DFT results

formula	space group	system	functional	remark	result
F6LiSrV	P312, no. 149	-	r²SCAN+U	-	ΔEf -3.56 eV/atom
rock-salt BiY	Fm-3m, no. 225	CB electrons	r²SCAN + spin-orbit coupling	The undoped crystal's own electrons and holes change the coefficient by 10 μV/K or more up to 10²¹ per cm³ at 300 K, up to 10²¹ at 600 K and up to 10²¹ at 900 K, and the second set's often at heavier doping and lower temperature too. Those values hang on the overlap, and on giving electrons and holes the same relaxation time. r2SCAN can close a real gap. HSE06 gives these bands no gap	S at carrier concentration 1e+18 cm⁻³ and T = 300 K -7 μV/K; S at carrier concentration 1e+19 cm⁻³ and T = 300 K -7 μV/K; S at carrier concentration 1e+20 cm⁻³ and T = 300 K -7 μV/K; S at carrier concentration 1e+21 cm⁻³ and T = 300 K -9 μV/K
ScZr12Al3	P4/mmm	-	r2SCAN meta-GGA	-	G 49.2 GPa; Young's modulus 126 GPa; transverse contraction ratio 0.28; ρ 5.86 g/cm3; bulk modulus under hydrostatic loading 95.5 GPa; universal anisotropy index A^U 0.64
Mg4PdPt5	Pmmm, no. 47	-	r2SCAN meta-GGA	-	Fermi-level density of states g(EF) in the presence of SOC 0.40 per eV per atom
Al3Ge2Mg3Zn	P-62m, no. 189	(10-10) slab, 5.8 Å thick film	DFT-LDA	-	computed band-gap energy 0.00 eV
Cu2InS3	Fdd2, no. 43	-	r2SCAN meta-GGA	-	phonon mean free path at which the normalized cumulative κL reaches 0.5 (BTE with r2SCAN, T = 300 K) 189.0 nm; four-phonon scattering fraction for heat-carrying modes at room temperature from the Boltzmann transport equation with r2SCAN 17.7 %
Cu(NH3)2CO3	P2_1/c, no. 14	-	r²SCAN+rVV10	-	computed lowest direct bandgap 1.70 eV
GeO4Pd	C2/m, no. 12	p-type transport	HSE06 + spin-orbit coupling	-	peak relaxation-time-normalized power factor at room temperature 16 ×10¹⁰ W/(m K² s); peak relaxation-time-normalized power factor at 600 K 34 ×10¹⁰ W/(m K² s); peak relaxation-time-normalized power factor at 900 K 46 ×10¹⁰ W/(m K² s)
CaCu5-type GdFe5	P6/mmm	-	r2SCAN meta-GGA	-	local magnetic moment on Gd -7.41 μ_B
CuNPdSr2	P4/mmm, no. 123	-	r2SCAN meta-GGA	-	G 36.8 GPa; Young's modulus 93.4 GPa; transverse contraction ratio 0.27; ρ 5.75 g/cm3; bulk modulus under hydrostatic loading 66.6 GPa; universal anisotropy index A^U 0.83
CeLa3N6Nd2	C2/m, no. 12	-	r2SCAN meta-GGA	-	avg. Bader vol. (La) 19.9 Å3; avg. Bader vol. (Ce) 17.4 Å3; avg. Bader vol. (Nd) 18.1 Å3; avg. Bader vol. (N) 16.2 Å3
Ba2Mg3Sr	P4/mmm, no. 123	-	r2SCAN meta-GGA	-	5d-projected local density of states at the Fermi level per eV per barium atom 1.03; 4d-projected local density of states at the Fermi level per eV per strontium atom 0.92
β′-Mg9Si5	-	p-type transport	r²SCAN + spin-orbit coupling	The undoped crystal's own electrons and holes change the coefficient by 10 μV/K or more up to 10¹⁹ per cm³ at 300 K, up to 10¹⁹ at 600 K and up to 10²⁰ at 900 K, and the second set's often at heavier doping and lower temperature too. Those values, of which some even have their sign reversed, hang on the gap, and on giving electrons and holes the same relaxation time. r2SCAN usually makes a gap too narrow. HSE06 gives these bands a gap of 0.17 eV	maximum S²σ/τ at room temperature for abs(S) ≥ 100 μV/K 4.9 ×10¹⁰ W/(m K² s); maximum S²σ/τ at 600 K for abs(S) ≥ 100 μV/K 41 ×10¹⁰ W/(m K² s)
Bi2BrGdO4	P4/mmm, no. 123	-	r2SCAN meta-GGA	-	largest sphere-integrated spin magnetisation 6.89 μ_B
MgHgSi2P4	I-4	Si vacancy, site 2d at 0 0.5 0.75	r²SCAN with HSE06 band edges	further charges may be stable	ZPL of the conduction-band-to-defect transition (initial charge state +2) 1.34 eV; Franck–Condon shift for electron capture at charge +2 0.44 eV; mean phonon energy ħω for electron capture at q = +2 23 meV; lower-bound estimate of the Huang–Rhys parameter S for electron trapping in charge state +2 18.9; classical electron capture barrier ΔEb (initial charge +2) 0.46 eV; Eem (radiative e⁻ capture, initial charge +2) 0.90 eV
C14H21BrO3	P21	-	r²SCAN+rVV10	-	ΔEf -0.18 eV/atom